Simulation summary

[DFT-r2SCAN] Ba2InAl [No. 160]: unit cell volume (hexagonal axes) = 539.9 Å³, number of formula units Z = 3, volume per atom = 44.99 Å³